Computed values

Task: estimate the r2SCAN+rVV10 result for Ba2OS [Pmn21].
Answer: phonon entropy at 50 K 21.6 J/(mol K), phonon entropy at 100 K 57.2 J/(mol K), phonon entropy at 200 K 112.4 J/(mol K), phonon entropy at 298 K 148.8 J/(mol K), phonon entropy at 600 K 216.4 J/(mol K) and phonon entropy at 1000 K 267.2 J/(mol K)

Q: What does r2SCAN give for pyrochlore Lu2Ru2O7?
A: The heat capacity Cv at 50 K is 36 J/(mol K), the heat capacity Cv at 100 K is 88 J/(mol K), the heat capacity Cv at 200 K is 168 J/(mol K), the heat capacity Cv at 298 K is 211 J/(mol K), the heat capacity Cv at 600 K is 255 J/(mol K) and the heat capacity Cv at 1000 K is 267 J/(mol K).

Task: estimate the r2SCAN, quasi-harmonic to first order, at constant pressure, with the electrons' part, if any result for Co20Al3B6 [Fm-3m].
Answer: heat capacity at constant pressure at 300 K (r2SCAN) 644 J/(mol K)

Task: estimate the r2SCAN result for BaLa2Rh9 [R-3m].
Answer: cohesive energy of the solid 5.30 eV per atom, density of states at the Fermi level 0.97 per eV per atom, unrenormalised electronic heat capacity coefficient 27.5 mJ/(mol K²) and ρ_calc 10.1 g cm⁻³

Q: What does PBEsol+DMFT give for FeMo3B4 [Pm]?
A: The electronic heat capacity coefficient is 39.000 mJ/(mol K²).

Q: What does PBEsol+DMFT give for CsCl-type cobalt monosilicide (CoSi)?
A: The electronic heat capacity coefficient is 6.580 mJ/(mol K²).
As measured, CoSi (B20, P213) has a Sommerfeld coefficient of 1.1 mJ/(mol K²).

Task: estimate the PET-OMAD-S (machine-learned potential) result for TiRuNiAl [P4mm].
Answer: wavenumber of the lowest-lying optical phonon at the Brillouin zone centre (negative if imaginary) 164.7 cm⁻¹, average linear thermal expansion coefficient at 300 K 9.235 ×10⁻⁶ K⁻¹, CTE perpendicular to c at 300 K 8.078 ×10⁻⁶ K⁻¹, linear thermal expansion coefficient parallel to the c axis at 300 K 11.55 ×10⁻⁶ K⁻¹, Gruneisen gamma at 300 K 1.761 and Cp (300 K) 91.60 J/(mol K)

Task: estimate the r2SCAN result for MgTiIrGa [F-43m].
Answer: wavenumber of the lowest-lying optical phonon at the Brillouin zone centre (negative if imaginary) 154.6 cm⁻¹, average linear thermal expansion coefficient at 300 K 9.992 ×10⁻⁶ K⁻¹, Gruneisen gamma at 300 K 1.935, Cp (300 K) 92.24 J/(mol K) and S_298.15 116.48 J/(mol K)

Q: What does r2SCAN give for YMg2Ga4 [C2/c]?
A: The formation energy relative to the convex hull is 42 meV per atom, the cohesive energy of the solid is 3.09 eV per atom, the density of states at the Fermi level is 0.41 per eV per atom, the unrenormalised electronic heat capacity coefficient is 6.72 mJ/(mol K²) and the ρ_calc is 4.95 g cm⁻³.

Task: estimate the r2SCAN result for Sr2NiZn3Ge4 [P-4m2].
Answer: formation energy relative to the convex hull 57 meV per atom, cohesive energy of the solid 3.21 eV per atom, density of states at the Fermi level 0.40 per eV per atom, unrenormalised electronic heat capacity coefficient 9.4 mJ/(mol K²) and ρ_calc 6.15 g cm⁻³

Q: What does r2SCAN give for Mn3NiIr4 [Pmmm]?
A: The formation energy relative to the convex hull is 15 meV per atom, the cohesive energy of the solid is 5.70 eV per atom, the density of states at the Fermi level is 0.58 per eV per atom, the unrenormalised electronic heat capacity coefficient is 10.88 mJ/(mol K²), the ρ_calc is 15.53 g cm⁻³ and the ΔHf (incl. SOC) is -0.348 eV per atom.

Task: estimate the first-order quasi-harmonic phonons in HSE06 (with r2SCAN's k-mesh correction) result for sodalite-type Mg4P6N12S.
Answer: orientationally averaged CLTE at T = 300 K calculated with HSE06 2.6 ×10⁻⁶ K⁻¹, mean linear thermal expansion coefficient from 300 to 1000 K calculated with HSE06 4.2 ×10⁻⁶ K⁻¹, mode-averaged Gruneisen parameter ⟨γ⟩ from HSE06 at T = 300 K 0.61, rate of pressure rise with temperature at constant volume (HSE06, 300 K) 1.18 MPa/K, Reuss bulk modulus BR at 300 K (HSE06) 150.8 GPa and Cp(300 K) from HSE06 334 J/(mol K)

Q: What does r2SCAN+U give for MnTaO4 [C2/m]?
A: The heat capacity Cv at 50 K is 15.6 J/(mol K), the heat capacity Cv at 100 K is 45.0 J/(mol K), the heat capacity Cv at 200 K is 89.4 J/(mol K), the heat capacity Cv at 298 K is 112.2 J/(mol K), the heat capacity Cv at 600 K is 137.4 J/(mol K) and the heat capacity Cv at 1000 K is 145.2 J/(mol K).

Task: estimate the r2SCAN result for La2PdCu2 [C2/m].
Answer: formation energy relative to the convex hull 42 meV per atom, cohesive energy of the solid 4.36 eV per atom, density of states at the Fermi level 0.58 per eV per atom, unrenormalised electronic heat capacity coefficient 6.85 mJ/(mol K²) and ρ_calc 7.33 g cm⁻³

Task: estimate the r2SCAN+U result for YMn3(BO3)4 [R3].
Answer: heat capacity Cv at 50 K 32 J/(mol K), heat capacity Cv at 100 K 114 J/(mol K), heat capacity Cv at 200 K 240 J/(mol K), heat capacity Cv at 298 K 314 J/(mol K), heat capacity Cv at 600 K 422 J/(mol K) and heat capacity Cv at 1000 K 466 J/(mol K)

Task: estimate the PET-MAD, harmonic, at constant volume, on a structure that the potential relaxed and DFT didn't result for MgPNS2 [I41cd].
Answer: harmonic vibrational heat capacity at T = 298 K using a machine-learning force field (MLFF) 95.0 J/(mol K)

Q: What does r2SCAN give for Hf4Fe2In3Sn2 [P2/m]?
A: The formation energy relative to the convex hull is 55 meV per atom, the cohesive energy of the solid is 4.65 eV per atom, the density of states at the Fermi level is 0.33 per eV per atom, the unrenormalised electronic heat capacity coefficient is 8.6 mJ/(mol K²), the ρ_calc is 10.55 g cm⁻³ and the ΔHf (incl. SOC) is -0.245 eV per atom.

Q: What does r2SCAN give for HfTaO3N [P21]?
A: The phonon entropy at 50 K is 6.0 J/(mol K), the phonon entropy at 100 K is 24.6 J/(mol K), the phonon entropy at 200 K is 67.8 J/(mol K), the phonon entropy at 298 K is 106.2 J/(mol K), the phonon entropy at 600 K is 193.2 J/(mol K) and the phonon entropy at 1000 K is 265.2 J/(mol K).

Q: What does r2SCAN+rVV10 give for Sr2IrAl [R3m]?
A: The formation energy relative to the convex hull is 58 meV per atom, the cohesive energy of the solid is 4.26 eV per atom, the density of states at the Fermi level is 0.62 per eV per atom, the unrenormalised electronic heat capacity coefficient is 5.80 mJ/(mol K²), the ρ_calc is 5.02 g cm⁻³ and the ΔHf (incl. SOC) is -0.434 eV per atom.

Q: What does r2SCAN+rVV10 give for cuprous sulfate (Cu2SO4) [Fddd]?
A: The phonon entropy at 50 K is 21.0 J/(mol K), the phonon entropy at 100 K is 58.1 J/(mol K), the phonon entropy at 200 K is 116.2 J/(mol K), the phonon entropy at 298 K is 160.3 J/(mol K), the phonon entropy at 600 K is 257.6 J/(mol K) and the phonon entropy at 1000 K is 339.5 J/(mol K).
As measured, Cu2SO4 (Fddd) has a standard entropy of 43.6 cal/(mol K) (298 K).

Task: estimate the r2SCAN result for B-type lutetium(III) oxide (Lu2O3).
Answer: heat capacity Cv at 50 K 21.5 J/(mol K), heat capacity Cv at 100 K 47.5 J/(mol K), heat capacity Cv at 200 K 83.0 J/(mol K), heat capacity Cv at 298 K 101.0 J/(mol K), heat capacity Cv at 600 K 117.5 J/(mol K) and heat capacity Cv at 1000 K 122.0 J/(mol K)
Experiment gives Lu2O3 (Ia-3) a heat capacity of 101.8 J/(mol K) (298.15 K).

Q: What does r2SCAN+U give for NbVO4 [P21/c]?
A: The heat capacity Cv at 50 K is 9.6 J/(mol K), the heat capacity Cv at 100 K is 36.6 J/(mol K), the heat capacity Cv at 200 K is 87.0 J/(mol K), the heat capacity Cv at 298 K is 112.8 J/(mol K), the heat capacity Cv at 600 K is 138.6 J/(mol K) and the heat capacity Cv at 1000 K is 145.2 J/(mol K).

Task: estimate the PBEsol+DMFT result for L21 TiFe2Al.
Answer: electronic heat capacity coefficient 19.664 mJ/(mol K²)

Q: What does PBEsol+DMFT give for TiNbFe4 (10-10) [P-3m1] (4.0 Å film)?
A: The electronic heat capacity coefficient is 62.16 mJ/(mol K²).